Calculated properties

rutile HfO2 (#136)
functional: PBEsol
volume of the conventional unit cell (6 atoms): 74.22 Å³

BaSrZrTiO6 (#47)
functional: PBE
volume of the conventional unit cell: 137.6 Å³
number of atoms in the cell: 10

BaSeAsPO8 (#8)
functional: SevenNet-0 (machine-learned potential)
volume of the conventional unit cell (24 atoms): 384.4 Å³

VMo7 (#123)
functional: PBEsol
volume of the conventional unit cell (Z = 1): 119.9 Å³

Ti2Ge (I4/mcm)
functional: MACE-MPA-0 (machine-learned potential)
volume of the conventional unit cell: 192.3 Å³
number of formula units Z: 4
volume per atom: 16.03 Å³

CsNa2AgO2 (Fmmm)
functional: HSE06
volume of the conventional unit cell (Z = 4): 462.9 Å³

GdZnBr5 (#85)
functional: r2SCAN+rVV10
volume of the conventional unit cell: 432.2 Å³
number of formula units Z: 2

AlB2-type ZrB2 (#191)
functional: r2SCAN
volume of the conventional unit cell (Z = 1): 30.85 Å³
volume per atom: 10.28 Å³

α′-Ag3In
functional: r2SCAN+D3(BJ)
volume of the conventional unit cell: 71.84 Å³
number of formula units Z: 1

Pb2CrTiO6 (#107)
functional: r2SCAN
volume of the conventional unit cell (Z = 2): 257.4 Å³

Hf2Ti2P (#164)
functional: PBEsol
volume of the conventional unit cell (5 atoms): 92.87 Å³

BaCaAg2Au2 (#164)
functional: r2SCAN
volume of the conventional unit cell: 154.4 Å³
number of atoms in the cell: 6

beta-Mg2SiO4
functional: CHGNet 0.3.0+D3(BJ) (machine-learned potential)
volume of the conventional unit cell (56 atoms): 541.3 Å³

Fr2InAmI6 (#225)
functional: r2SCAN+rVV10
volume of the conventional unit cell: 1931 Å³
number of atoms in the cell: 40

GdIn3 (#221)
functional: B3LYP
volume of the conventional unit cell: 105.7 Å³
number of formula units Z: 1

BaSrZr2O6 (R3m)
functional: SevenNet-0 (machine-learned potential)
volume of the conventional unit cell (hexagonal axes): 454.5 Å³
number of formula units Z: 3
volume per atom: 15.15 Å³

ZnMnSe2 (#160)
functional: r2SCAN
volume of the conventional unit cell (hexagonal axes): 286.3 Å³
number of formula units Z: 3

TiAu4Al (#65)
functional: r2SCAN
volume of the conventional unit cell: 198.6 Å³
number of atoms in the cell: 12
volume per atom: 16.55 Å³

Mg2ZnS2Br2 (#156)
functional: r2SCAN+rVV10
volume of the conventional unit cell (7 atoms): 153.0 Å³

RhPdIn2 (#221)
functional: MACE-MPA-0 (machine-learned potential)
volume of the conventional unit cell: 278.0 Å³
number of formula units Z: 4

Ag2TeO2 (#4)
functional: r2SCAN+rVV10
volume of the conventional unit cell: 1268 Å³
number of formula units Z: 16

TlSbTe2 (R-3m)
functional: r2SCAN+rVV10
volume of the conventional unit cell (hexagonal axes): 794.6 Å³
number of atoms in the cell: 24

ZrSiO4 (P4/mmm)
functional: PBE
volume of the conventional unit cell: 59.11 Å³
number of formula units Z: 1

Zr8Pb3C7 (#164)
functional: r2SCAN
volume of the conventional unit cell: 294.8 Å³
number of formula units Z: 1

Pd3Ir3GeSi2 (#174)
functional: BEEF-vdW
volume of the conventional unit cell (9 atoms): 134.1 Å³

W2V2CN3 (#65)
functional: HSE06
volume of the conventional unit cell (Z = 2): 150.2 Å³

Mg7Be8PbSn16P32 (#81)
functional: r2SCANh
volume of the conventional unit cell (Z = 1): 1437 Å³

NaAuTe (#129)
functional: r2SCAN
volume of the conventional unit cell (Z = 2): 150.6 Å³

K2AcSbTe4 (#10)
functional: r2SCAN+rVV10
volume of the conventional unit cell: 305.1 Å³
number of formula units Z: 1

Zn3Al2Si3N8 (#6)
functional: SevenNet-l3i5 (machine-learned potential)
volume of the conventional unit cell (Z = 1): 169.7 Å³

Pt2CuAg (#166)
functional: r2SCAN
volume of the conventional unit cell (hexagonal axes): 178.0 Å³
number of atoms in the cell: 12

Al2CdSe4 (#227)
functional: PBEsol
volume of the conventional unit cell (Z = 8): 1267 Å³
volume per atom: 22.63 Å³